First-principles data

crystal; symmetry; theory; remark; result
rhombohedral MgBe4SSe4; R3m, #160; TPSS; -; ΔH_f -0.9 eV atom⁻¹
Au4SnP10; R3m; r2SCAN + SOC; The undoped crystal's own electrons and holes change the coefficient by 10 μV/K or more up to 10²⁰ per cm³ at 300 K, up to 10²⁰ at 600 K and up to 10²¹ at 900 K, and the second set's often at heavier doping and lower temperature too. Those values, of which some even have their sign reversed, hang on the overlap, and on giving electrons and holes the same relaxation time. r2SCAN can close a real gap. HSE06 gives these bands no gap; "S_a (undoped, 300 K) 7 μV K⁻¹; S_a (undoped, 600 K) 6 μV K⁻¹; S_a (undoped, 900 K) -4 μV K⁻¹; Seebeck coefficient along c at zero doping and T = 300 K -15 μV K⁻¹; Seebeck coefficient along c at zero doping and T = 600 K -32 μV K⁻¹; Seebeck coefficient along c at zero doping and T = 900 K -50 μV K⁻¹"